First-principles data

DFT-r2SCAN predicts that the 151Eu Mössbauer spectrum of Eu3OsO7 (Cmcm) has a site-averaged isomer shift δIS (rel. to EuF3) of -0.3 mm/s.

DFT-r2SCAN predicts that the 151Eu Mössbauer spectrum of VEu3O6 (Cmc21) has a site-averaged isomer shift δIS (rel. to EuF3) of -6.3 mm/s.